First-principles data

crystal, symmetry, theory, refractive index at 589 nm for light polarized along b, refractive index at 26° from [001] at a wavelength of 589 nm, 589 nm refractive index along an indicatrix axis inclined at 29° to a
MnFe2Br8, C2/m, r²SCAN+U+rVV10 shifted to the HSE06 gap, 2.06, 2.26, 2.30